{"formula": "BaCaSi", "sg": "Pnma", "xc": "r²SCAN + spin-orbit coupling", "remark": "The undoped crystal's own electrons and holes change the coefficient by 10 μV/K or more up to 10¹⁹ per cm³ at 600 K and up to 10²⁰ at 900 K, and the second set's often at heavier doping and lower temperature too. Those values, of which some even have their sign reversed, hang on the gap, and on giving electrons and holes the same relaxation time. r2SCAN usually makes a gap too narrow. HSE06 gives these bands a gap of 0.68 eV", "intrinsic Seebeck coefficient at 300 K [μV K⁻¹]": -366, "intrinsic Seebeck coefficient at 600 K [μV K⁻¹]": -217, "intrinsic Seebeck coefficient at 900 K [μV K⁻¹]": -176}